{"formula": "trigonal Mo2SeS3", "sg": "P3m1", "xc": "r²SCAN+rVV10", "mean net atomic charge of Mo from Bader analysis [e]": 1.25, "mean net atomic charge of Se from Bader analysis [e]": -0.49, "mean net atomic charge of S from Bader analysis [e]": -0.67}
{"formula": "tetragonal YRu2RhC", "sg": "P4/mmm", "case": "recoil-free γ-ray resonance absorption by ruthenium-99", "xc": "DFT-r2SCAN", "Ru Mössbauer isomer shift with respect to ruthenium metal [mm/s]": -0.36, "e²qQ for Ru [mm/s]": 0.42, "Vzz(Ru) [×10²¹ V/m²]": 5.48, "EFG asymmetry (Ru)": 0.25}
{"formula": "monoclinic VCo2Ni8", "sg": "C2/m", "xc": "DFT-r2SCAN", "saturation magnetic polarisation Js [T]": 0.70, "Fermi-level spin polarization [%]": -47}
{"formula": "Ac2CdTcO6", "sg": "C2/m", "xc": "r²SCAN shifted to the HSE06 gap", "static refractive index n(0)": 2.15, "ε_inf": 4.63, "real refractive index (589 nm)": 2.21, "birefringence in the long-wavelength limit": 0.031, "Δn(589 nm)": 0.032, "V-number": 28}
{"formula": "monoclinic CuZrPO5", "sg": "C2/c", "xc": "DFT-PBEsol", "formation energy from the elements [eV/atom]": -2.39}
{"formula": "orthorhombic Cu2Au4Ge", "sg": "Cmmm", "xc": "DFT-r2SCAN", "formation energy from the elements [eV/atom]": 0.06}
{"formula": "tetragonal Sr2CaAg4Zn3", "sg": "P-4m2", "xc": "DFT-r2SCAN", "interband ε2 at 3 eV": 3.8, "interband ε2 at 5 eV": 2.9}
{"formula": "orthorhombic Hf3CN2", "sg": "Immm", "case": "keeping the Hf3BN2 lattice", "xc": "DFT-r2SCAN", "lowest ω_opt(Γ) (< 0 if imaginary) [1/cm]": 122.6}
{"formula": "hexagonal Zn4Pt2GaSi", "sg": "P-6m2", "xc": "PET-OMAD-S (machine-learned potential)", "volume [Å^3/atom]": 15.2}
{"formula": "orthorhombic TiCuZnAl", "sg": "Pmmm", "case": "keeping the TiAuZnAl lattice", "xc": "MS2", "average DOS within approximately ±0.2 eV of the Fermi level [states/eV per atom]": 0.733, "mean Fermi velocity ⟨vF⟩ [10⁵ m/s]": 3.635}
{"formula": "MgB12C2", "sg": "Imma", "case": "Mg vacancy, in the growth that favours it most", "xc": "r²SCAN with HSE06 band edges", "defect formation energy at the valence band maximum (q = -2) [eV]": 3.37}
{"formula": "fcc Fe", "xc": "DFT-r2SCAN", "density [g/cm3]": 7.64, "lab value": "density 7.65 g/cm³ (γ, fcc, high-temperature phase)"}
{"formula": "B2P2H10", "sg": "P1", "xc": "r²SCAN+rVV10", "net magnetization [μB per atom]": 0.00}
{"formula": "trigonal AlIr2O6", "sg": "P321", "xc": "DFT-r2SCAN", "formation energy from the elements [eV/atom]": -1.53}
{"formula": "hexagonal Sr2PdCuP2", "sg": "P-6m2", "xc": "DFT-r2SCAN", "volume [Å^3/atom]": 21.4}
{"formula": "monoclinic PTeSe", "sg": "C2/m", "xc": "DFT-HSE06", "remark": "doubtful", "computed minimum direct band gap [eV]": 0.696}
{"formula": "monoclinic NaSrCrO4", "sg": "P2_1/m", "xc": "r²SCAN + SOC", "Cr orbital magnetic moment (spin quantization axis along [1 0 0.32]) [Bohr magnetons]": -0.010, "orbital magnetic moment of chromium with spins along the b axis [Bohr magnetons]": -0.013}
{"formula": "tetragonal CuBe2GaS4", "sg": "I-42m", "xc": "DFT-r2SCAN", "3d-projected electron count per Cu site in the occupied bands": 9.8, "Cu 3d-band center vs. VBM (occupied states) [eV]": -1.42, "4s-projected electron count per Ga site in the occupied bands": 1.0, "Ga 4s-band center vs. VBM (occupied states) [eV]": -8.16, "4p-projected electron count per Ga site in the occupied bands": 1.7, "3p-projected electron count per S site in the occupied bands": 4.6}
{"formula": "Ca2LaAg2Al7", "sg": "R-3m", "xc": "DFT-HSE06", "average DOS within approximately ±0.4 eV of the Fermi level [states/eV per atom]": 0.310}
{"formula": "tetragonal TlSrLaCuO5", "sg": "P4mm", "xc": "DFT-r2SCAN", "effective mass of electrons [m_e]": 1.40}
{"formula": "monoclinic SrCaBi4", "sg": "Pm", "xc": "r²SCAN+rVV10", "D(EF) [per eV per atom]": 0.26}
{"formula": "tetragonal Mg3Ta3W2Au4", "sg": "P4/mmm", "case": "pair: Ta W", "xc": "PET-MAD, in a cluster expansion on structures that the potential relaxed and DFT didn't", "order–disorder temperature TOD from a cluster expansion (CE) of ML-potential energies [K]": 2020, "anti-site defect concentration at T = 1000 K (MLIP-trained CE) [%]": 7.9, "ordering energy from an MLIP-based cluster expansion [meV per atom]": 60}
{"formula": "rhombohedral Gd6OsO12", "sg": "R-3", "xc": "DFT-r2SCAN", "first moment of the normalized phonon density of states [1/cm]": 307, "Debye characteristic temperature from the first moment of the phonon spectrum [K]": 588, "widest phononic band gap [1/cm]": 17, "zero-point energy [meV per atom]": 57.0, "specific heat cv at 298 K [J/g·K]": 0.290}
{"formula": "trigonal SnB2O3F2", "sg": "P31m", "case": "at T = 300 K", "xc": "r²SCAN+rVV10", "lattice heat conductivity [W/m-K]": 11, "isotopically pure κph [W/m-K]": 11, "lattice thermal conductivity κL for 100 nm grains [W/m-K]": 6.3, "lattice thermal diffusivity αL [mm²/s]": 4.4, "CV [MJ/(m³ K)]": 2.45, "heat-capacity-weighted relative anharmonic linewidth (% of phonon frequency)": 1.1}
{"formula": "tetragonal Zr2Zn3", "sg": "P4/mbm", "xc": "DFT-r2SCAN", "G-modulus [GPa]": 47.1, "Young's modulus [GPa]": 124, "Poisson's ratio": 0.32, "density [g/cm3]": 7.07, "bulk modulus [GPa]": 113, "universal anisotropic index": 3.6}
{"formula": "monoclinic Cu2HgSiTe3S", "sg": "Cm", "case": "Si vacancy defect", "xc": "r²SCAN+rVV10 with HSE06 band edges", "(+2/0) transition level above the valence band [eV]": 0.04, "(+2/0) transition level below the conduction band [eV]": 0.75}
{"formula": "yttrium iron garnet (Y3Fe5O12)", "xc": "r²SCAN+U shifted to the HSE06 gap", "static refractive index n(0)": 2.09, "ε_inf": 4.37, "real refractive index (589 nm)": 2.16, "V-number": 20, "optical absorption edge at 1 μm⁻¹ (direct transitions only) [eV]": 3.88, "computed absorption onset relative to the band gap [eV]": 0.65, "lab value": "refractive index 2.22 (single crystal, at 1153 nm), electronic permittivity 5 (garnet, approximate value)"}
{"formula": "monoclinic CaYAgSe3", "sg": "P2_1/m", "xc": "r²SCAN+rVV10 shifted to the HSE06 gap", "computed absorption onset relative to the band gap [eV]": 0.65, "optical absorption edge at 10 μm⁻¹ (direct transitions only) [eV]": 3.22, "direct optical absorption coefficient α at λ = 589 nm [per μm]": 0.65, "theoretical maximum power conversion efficiency of a 0.5 μm thick solar cell from direct absorption [%]": 14.3}
{"formula": "Zn2SnO4(010) (Imma) [spinel (110)]/InAs(110) (F-43m) stack", "xc": "r²SCAN+rVV10", "W_sep [J m-2]": 1.55, "shortest distance across the interface [angstrom]": 2.11, "interface dipole potential step ΔV [eV]": -0.06}
{"formula": "GeO2(100) (P4_2/mnm)/BaTiO3(100) (P4mm) stack", "xc": "r²SCAN+rVV10", "W_sep [J m-2]": 1.07, "shortest distance across the interface [angstrom]": 1.81, "interface dipole potential step ΔV [eV]": 1.27}
{"formula": "interface between Ta2AlC and Ge(001)", "xc": "r²SCAN with HSE06 band edges", "remark": "this method failed its lab check", "Schottky barrier height for electrons [eV]": 0.49, "Schottky barrier height for holes [eV]": 0.16}
{"formula": "orthorhombic Mg2Co5CuB2", "sg": "Pbam", "xc": "DFT-r2SCAN", "volume [Å^3/atom]": 10.7}